Simulation summary

* tetragonal ordered ZnSn0.5Ge0.5As2 (I-4): HSE06 + SOC a-axis electrical conductivity per relaxation time σ/τ of the undoped material at 600 K 0.0010 ×10¹⁸ per Ω m s, a-axis electrical conductivity per relaxation time σ/τ of the undoped material at 900 K 0.027 ×10¹⁸ per Ω m s, intrinsic c-axis conductivity per unit relaxation time (σ_c/τ) at T = 600 K 0.0010 ×10¹⁸ per Ω m s, intrinsic c-axis conductivity per unit relaxation time (σ_c/τ) at T = 900 K 0.025 ×10¹⁸ per Ω m s
* rock salt TbBi: HSE06 undoped electrical conductivity over relaxation time at room temperature 120 ×10¹⁸ per Ω m s, undoped electrical conductivity over relaxation time at 600 K 120 ×10¹⁸ per Ω m s, undoped electrical conductivity over relaxation time at 900 K 120 ×10¹⁸ per Ω m s
* triclinic BaCu2SnSeS3 (P1): r2SCAN + SOC (remark: The undoped crystal's own electrons and holes change the coefficient by 10 μV/K or more up to 10¹⁸ per cm³ at 900 K, and the second set's often at heavier doping and lower temperature too. Those values hang on the gap, and on giving electrons and holes the same relaxation time. r2SCAN usually makes a gap too narrow. HSE06 gives these bands a gap of 1.97 eV) largest principal value of the undoped σ/τ tensor at 600 K 0.00014 ×10¹⁸ per Ω m s, largest principal value of the undoped σ/τ tensor at 900 K 0.010 ×10¹⁸ per Ω m s, σ_2/τ (undoped, 600 K) 9.2e-05 ×10¹⁸ per Ω m s, σ_2/τ (undoped, 900 K) 0.0067 ×10¹⁸ per Ω m s, smallest principal value of intrinsic σ/τ at 600 K 4.7e-05 ×10¹⁸ per Ω m s, smallest principal value of intrinsic σ/τ at 900 K 0.0034 ×10¹⁸ per Ω m s
* triclinic Fe3Al2Si3 (P-1): r2SCAN + SOC (remark: The undoped crystal's own electrons and holes change the coefficient by 10 μV/K or more up to 10¹⁹ per cm³ at 600 K and up to 10²⁰ at 900 K, and the second set's often at heavier doping and lower temperature too. Those values hang on the gap, and on giving electrons and holes the same relaxation time. HSE06 gives these bands a gap of 1.00 eV) smallest principal value of intrinsic σ/τ at room temperature 0.0015 ×10¹⁸ per Ω m s, smallest principal value of intrinsic σ/τ at 600 K 0.21 ×10¹⁸ per Ω m s, smallest principal value of intrinsic σ/τ at 900 K 1.2 ×10¹⁸ per Ω m s
* trigonal WMo2Se6 (P3m1): HSE06 + SOC undoped electrical conductivity over relaxation time at 900 K 0.0030 ×10¹⁸ per Ω m s
* Re4Si7 (Cm): r2SCAN + SOC (remark: The undoped crystal's own electrons and holes change the coefficient by 10 μV/K or more up to 10¹⁹ per cm³ at 300 K, up to 10²⁰ at 600 K and up to 10²⁰ at 900 K, and the second set's often at heavier doping and lower temperature too. Those values, of which some even have their sign reversed, hang on the overlap, and on giving electrons and holes the same relaxation time. HSE06 gives these bands a gap of 0.25 eV) smallest principal value of intrinsic σ/τ at room temperature 2.4 ×10¹⁸ per Ω m s, smallest principal value of intrinsic σ/τ at 600 K 5.6 ×10¹⁸ per Ω m s, smallest principal value of intrinsic σ/τ at 900 K 9.5 ×10¹⁸ per Ω m s
* CuAu-ordered CuAlSe2 (P-4m2): r2SCAN + SOC undoped electrical conductivity over relaxation time at 900 K 0.00046 ×10¹⁸ per Ω m s
* rhombohedral Sb2S3 (R-3m): HSE06 + SOC a-axis electrical conductivity per relaxation time σ/τ of the undoped material at 600 K 0.0066 ×10¹⁸ per Ω m s, a-axis electrical conductivity per relaxation time σ/τ of the undoped material at 900 K 0.14 ×10¹⁸ per Ω m s, intrinsic c-axis conductivity per unit relaxation time (σ_c/τ) at T = 600 K 0.0021 ×10¹⁸ per Ω m s, intrinsic c-axis conductivity per unit relaxation time (σ_c/τ) at T = 900 K 0.040 ×10¹⁸ per Ω m s